First-principles data

* B2 Co3 Nb1 [#191]: DFT-PBE theoretical density 8.13 g/cm³, signed distance to the hull of all other phases (positive above) 22 meV/atom, cohesive energy 6.18 eV/atom, DOS at the Fermi level 0.49 per eV per atom
* Cs2 Pt1 Se4 [#12]: r2SCAN+rVV10 first-step gravimetric O2 capacity 3.1 %